First-principles data

crystal & symmetry & theory & result \\
\hline
HBr & P63/mmc, No. 194 & LDA & unit cell volume (4 atoms) 65.98 Å³ \\
SbAsS3 & P-1, No. 2 & r2SCAN & unit cell volume 293.5 Å³; number of formula units Z 2 \\
AlB2-type MnB2 & P6/mmm & r²SCAN+D3 & unit cell volume 23.28 Å³; number of atoms in the cell 3 \\
BaPdRhCd & Pmn21 & r2SCAN & unit cell volume 204.6 Å³; number of atoms in the cell 8 \\
CoVRhO4 & Imma, No. 74 & PBE+U & unit cell volume 313.6 Å³; number of formula units Z 4 \\
Nb4CoNi3Ge4 & I-42m, No. 121 & r2SCAN & unit cell volume (Z = 2) 340.5 Å³; volume per atom 14.19 Å³ \\
Cs2TlInSb2 & C2/c, No. 15 & r²SCAN+rVV10 & unit cell volume 966.0 Å³; number of atoms in the cell 24 \\
Ca5PdCu4 & P4/mmm, No. 123 & PET-OMAD-S (machine-learned potential) & unit cell volume 212.8 Å³; number of atoms in the cell 10; volume per atom 21.28 Å³ \\